{"compound": "LiSiB", "space_group": "F-43m, No. 216", "method": "a photovoltaic cell's simulation (drift-diffusion, with HSE06's gap and AMSET on r²SCAN's bands)", "optical-to-electrical conversion efficiency under 638 nm laser irradiation [%]": 0.00}